{"compound": "Ba2Ag4In3Ga", "space_group": "P-4m2", "method": "PBEsol", "volume of the unit cell [Å³]": 252.2, "number of formula units Z": 1}
{"compound": "Li3RhPd2", "space_group": "P-6m2", "method": "r2SCAN", "volume of the unit cell [Å³]": 81.18, "number of atoms in the cell": 6, "volume per atom [Å³]": 13.53}
{"compound": "Ti6CO2", "space_group": "P-31m", "method": "r2SCAN", "volume of the unit cell (Z = 1) [Å³]": 111.3}
{"compound": "HfNbBN", "space_group": "R3m", "method": "PBEsol", "volume of the unit cell (hexagonal axes) [Å³]": 142.1, "number of formula units Z": 3}
{"compound": "NbIr3", "space_group": "Pm-3m", "method": "PBEsol", "volume of the unit cell [Å³]": 58.48, "number of formula units Z": 1}
{"compound": "MgSiO3", "space_group": "R3c", "method": "PET-OMAD-S (machine-learned potential)", "volume of the unit cell (hexagonal axes) [Å³]": 252.9, "number of atoms in the cell": 30}
{"compound": "WTi3Si4", "space_group": "Pmm2", "method": "PET-MAD-S 1.6 (machine-learned potential)", "volume of the unit cell [Å³]": 116.9, "number of atoms in the cell": 8}
{"compound": "SrHfV2O8", "space_group": "P-1", "method": "r2SCAN+U", "volume of the unit cell [Å³]": 579.4, "number of formula units Z": 4}
{"compound": "Nb2Ru3", "space_group": "I4/mmm", "method": "PET-OMat-S (machine-learned potential)", "volume of the unit cell (Z = 2) [Å³]": 159.7, "volume per atom [Å³]": 15.97}
{"compound": "KCN", "space_group": "P4/mmm", "method": "r2SCAN", "volume of the unit cell (12 atoms) [Å³]": 301.9}
{"compound": "CuAl3", "space_group": "I4/mmm", "method": "EAM (force field)", "volume of the unit cell (8 atoms) [Å³]": 124.7}
{"compound": "hexagonal W2N3", "method": "HSE06+D3(BJ)", "volume of the unit cell [Å³]": 106.8, "number of formula units Z": 2}
{"compound": "MgMnScO4", "space_group": "C2/c", "method": "r2SCAN+U", "volume of the unit cell (84 atoms) [Å³]": 957.6, "volume per atom [Å³]": 11.40}
{"compound": "TaMoSe4", "space_group": "P-6m2", "method": "rev-vdW-DF2", "volume of the unit cell [Å³]": 127.7, "number of formula units Z": 1, "volume per atom [Å³]": 21.29}
{"compound": "V3MoC4", "space_group": "P4/mmm", "method": "HSE06", "volume of the unit cell (8 atoms) [Å³]": 72.68}
{"compound": "Ta4VFe3", "space_group": "I4/mmm", "method": "MACE-MPA-0 (machine-learned potential)", "volume of the unit cell [Å³]": 470.9, "number of atoms in the cell": 32}
{"compound": "PbGe3", "space_group": "P3m1", "method": "PET-OMat-S (machine-learned potential)", "volume of the unit cell [Å³]": 343.5, "number of formula units Z": 3}
{"compound": "Ga3AsSb2", "space_group": "Imm2", "method": "MACE-MPA-0 (machine-learned potential)", "volume of the unit cell (Z = 2) [Å³]": 332.5}
{"compound": "ScO2", "space_group": "C2/m", "method": "HISS", "volume of the unit cell [Å³]": 124.9, "number of atoms in the cell": 12, "volume per atom [Å³]": 10.41}
{"compound": "TiCrAs2", "space_group": "Pmma", "method": "r2SCAN", "volume of the unit cell (8 atoms) [Å³]": 138.8, "volume per atom [Å³]": 17.35}
{"compound": "MnGaAl3", "space_group": "Imma", "method": "r2SCAN", "volume of the unit cell (20 atoms) [Å³]": 315.0}
{"compound": "IrNiCu4", "space_group": "P4/mmm", "method": "r2SCAN+rVV10", "volume of the unit cell [Å³]": 70.21, "number of atoms in the cell": 6}
{"compound": "KAgF4", "space_group": "C2/m", "method": "r2SCAN", "volume of the unit cell [Å³]": 202.7, "number of atoms in the cell": 12}
{"compound": "NaP5", "space_group": "P21/m", "method": "r2SCAN+rVV10", "volume of the unit cell [Å³]": 257.9, "number of formula units Z": 2, "volume per atom [Å³]": 21.49}